formula; space group; functional; result
CaLaMnCrO₆; Pc, #7; r2SCAN+U; theoretical smallest valence-to-conduction band separation at the same k-point 1.96 eV
LiBiCdF₆; P3̄1c, #163; DFT-HSE06; "theoretical smallest valence-to-conduction band separation at the same k-point 5.95 eV; theoretical band gap including spin-orbit coupling 5.01 eV; theoretical min. direct gap (incl. SOC) 5.19 eV"